First-principles data

UB12 (space group #225) by r2SCAN → elastic constant (C11) 489 GPa, elastic constant (C12) 106 GPa, elastic constant (C44) 268 GPa
CsOH·2H2O (space group Pca21) by r2SCAN → elastic constant (C11) 36.5 GPa, elastic constant (C12) 18.3 GPa, elastic constant (C13) 18.7 GPa, elastic constant (C22) 30.6 GPa, elastic constant (C23) 13.9 GPa, elastic constant (C33) 30.9 GPa
Zr15N16 (space group P-1) by r2SCAN → elastic constant (C44) 141 GPa, elastic constant (C55) 167 GPa, elastic constant (C66) 162 GPa, elastic constant (C14) -10.5 GPa, elastic constant (C15) 23.6 GPa, elastic constant (C16) -20.7 GPa
CsCaP3O9 (space group #62) by r2SCAN → elastic constant (C11) 33.9 GPa, elastic constant (C12) 27.4 GPa, elastic constant (C13) 26.1 GPa, elastic constant (C22) 82.5 GPa, elastic constant (C23) 27.2 GPa, elastic constant (C33) 75.3 GPa